Calculated properties

tetragonal Ca2PtGa12 (No. 123)
functional: r2SCAN
cell volume V: 289.2 Å³
number of atoms in the cell: 15

V2FeCoPtNi3 (Imm2)
functional: PBEsol
cell volume V (16 atoms): 186.3 Å³